Calculated properties

With HISS, we obtain for VInO2 (R-3m) a volume of the unit cell (hexagonal axes, Z = 3) of 153.7 Å³. With HSE06, we obtain for RbLaIn2Cl6 (R3) a volume of the unit cell (hexagonal axes) of 1137 Å³ and a number of formula units Z of 3. With HSE06, we obtain for Cu3Au-type Pd3Sn a volume of the unit cell (Z = 1) of 64.05 Å³. With LDA, we obtain for PdAuNiSn (P3m1) a volume of the unit cell of 68.91 Å³ and a number of formula units Z of 1. Calculations on SrCa2V2O8 (R-3) with r2SCAN+U yield a volume of the unit cell (hexagonal axes) of 509.3 Å³ and a number of atoms in the cell of 39. With r2SCAN, we obtain for Al2AsTe (R-3m) a volume of the unit cell (hexagonal axes) of 670.1 Å³ and a number of formula units Z of 6. With PBE, we obtain for ordered Sc0.75In0.25N (Cmmm) a volume of the unit cell of 189.8 Å³ and a number of atoms in the cell of 16. With AM05, we obtain for half-Heusler TiNiGe (F-43m) a volume of the unit cell of 174.1 Å³ and a number of formula units Z of 4. With r2SCAN, we obtain for Pd8SnSb2 (C2/m) a volume of the unit cell (Z = 2) of 369.4 Å³ and a volume per atom of 16.79 Å³. Calculations on RbCrTe2O8 (P321) with PBE+U yield a volume of the unit cell (12 atoms) of 233.2 Å³. Calculations on Au2GeSSe2 (Imm2) with HSEsol yield a volume of the unit cell of 278.1 Å³ and a number of formula units Z of 2. Calculations on Ca3Ga3N5 (P-1) with PBEsol yield a volume of the unit cell of 299.6 Å³ and a number of formula units Z of 2.